{"compound": "manganite (manganese oxyhydroxide)", "method": "r2SCAN+U", "spacing between the uppermost valence band and the next one of like spin [eV]": 0.06}
{"compound": "monoclinic RbFePaO5", "space_group": "No. 15", "method": "r2SCAN+U", "spacing between the uppermost valence band and the next one of like spin [eV]": 0.07}
{"compound": "triclinic TlCu2MnCl8", "space_group": "No. 2", "method": "r2SCAN+U+rVV10", "spacing between the uppermost valence band and the next one of like spin [eV]": 0.09}
{"compound": "monoclinic K2BaPuO4", "space_group": "No. 10", "method": "r2SCAN", "spacing between the uppermost valence band and the next one of like spin [eV]": 0.15}
{"compound": "natisite-type lithium vanadyl silicate", "method": "r2SCAN+U", "spacing between the uppermost valence band and the next one of like spin [eV]": 0.00}
{"compound": "monoclinic C14H12MnN6O6", "space_group": "No. 14", "method": "r2SCAN+rVV10", "spacing between the uppermost valence band and the next one of like spin [eV]": 0.00, "E_VBM − E_VBM(opposite spin) [eV]": 1.06}
{"compound": "monoclinic K2Au2UTe4", "space_group": "No. 12", "method": "r2SCAN+rVV10", "spacing between the uppermost valence band and the next one of like spin [eV]": 0.06}
{"compound": "orthorhombic RbLiNpSe3", "space_group": "No. 63", "method": "r2SCAN+rVV10", "spacing between the uppermost valence band and the next one of like spin [eV]": 0.00}
{"compound": "trigonal CsCdUBr6", "space_group": "No. 149", "method": "r2SCAN+U", "spacing between the uppermost valence band and the next one of like spin [eV]": 0.00, "E_VBM − E_VBM(opposite spin) [eV]": 2.40}
{"compound": "triclinic CsOsHBr6", "space_group": "No. 2", "method": "r2SCAN+rVV10", "spacing between the uppermost valence band and the next one of like spin [eV]": 0.31}
{"compound": "trigonal Cs2SrMnBr6", "space_group": "No. 164", "method": "r2SCAN+U+rVV10", "spacing between the uppermost valence band and the next one of like spin [eV]": 0.10}
{"compound": "CsAgMnSe2", "space_group": "I-4m2", "method": "r2SCAN+rVV10", "spacing between the uppermost valence band and the next one of like spin [eV]": 0.00}